compound	symmetry	method	remark	result
CaCuSb	P63/mmc	DFT (r2SCAN)	-	mean Bader charge (Ca) 1.43 e; mean Bader charge (Cu) -0.27 e; mean Bader charge (Sb) -1.16 e
Ba3Sn7Zn2	Cmmm, No. 65	DFT (r2SCAN)	-	wavelength (dip in reflectance) 440 nm; reflectance (dip in reflectance) 53 %
TaZn2	Fd-3m, No. 227	DFT (r2SCAN)	-	density of states within about 0.2 eV of the Fermi level 0.377 states/eV per atom; shear modulus (Hill average) 107.5 GPa; Young's modulus (Hill average) 266.1 GPa; elastic constant C11 317.8 GPa; elastic constant C12 95.17 GPa; elastic constant C44 104.9 GPa
AlOZr3	Cmcm, No. 63	DFT (r2SCAN)	-	resistivity times mean free path along worst axis 54.8 ×10⁻¹⁶ Ω m²
Y2Rh4GaSi3	P-4m2	DFT (r2SCAN)	-	reflectance (450 nm) 48 %; reflectance (550 nm) 47 %; reflectance (633 nm) 53 %; reflectance (650 nm) 54 %
Na9ScMo6O24	R-3	DFT (r2SCAN)	-	electron density of states mass 16 m_e; effective density of conduction states at 300 K 1.6e+21 per cm³; distance to the next conduction band 0.00 eV; hole mass 26 m_e; hole density of states mass 16 m_e; effective density of valence states at 300 K 1.6e+21 per cm³
V6CS2	C2/m	DFT (r2SCAN)	-	reflectance (450 nm) 55 %; reflectance (550 nm) 58 %; reflectance (633 nm) 60 %; reflectance (650 nm) 60 %
AuCoCu2GeRe	C2/m, No. 12	DFT (r2SCAN)	-	density 12.90 g/cm³; energy above competing phases 89 meV/atom; cohesive energy 4.53 eV/atom; states at Fermi level 0.49 per eV per atom
Ca2FeO3Cl	P4/nmm	r²SCAN+U	-	nearest neighbours (Fe–O) 1.89 Å; nearest neighbours (Ca–O) 2.22 Å; nearest neighbours (Ca–Cl) 2.94 Å
BeK2Se4Sn	I-4, No. 82	r²SCAN+rVV10	-	mean Bader charge (K) 0.82 e; mean Bader charge (Be) 1.64 e; mean Bader charge (Sn) 1.23 e; mean Bader charge (Se) -1.12 e
Ag8ZnAl7O16	P-3m1	r²SCANh	-	volume 11.1 Å³ per atom
Au2SSe	Cm, No. 8	r²SCAN+SOC	The undoped crystal's own electrons and holes change the coefficient by 10 μV/K or more up to 10¹⁸ per cm³ at 300 K, up to 10¹⁹ at 600 K and up to 10²⁰ at 900 K, and the second set's often at heavier doping and lower temperature too. Those values, of which some even have their sign reversed, hang on the gap, and on giving electrons and holes the same relaxation time. r2SCAN usually makes a gap too narrow. HSE06 gives these bands a gap of 0.55 eV	undoped conductivity over relaxation time (third, 300 K) 0.0091 ×10¹⁸ per Ω m s; undoped conductivity over relaxation time (third, 600 K) 0.29 ×10¹⁸ per Ω m s; undoped conductivity over relaxation time (third, 900 K) 1.2 ×10¹⁸ per Ω m s